formula & space group & theory & result \\
\hline
Hf3GeO8 & I-42m & DFT-r2SCAN & volume 11 Å³ per atom \\
monoclinic K$_{2}$MoI$_{2}$Cl$_{4}$ & #12 & DFT-HSE06 & theoretical least direct gap 1.27 eV \\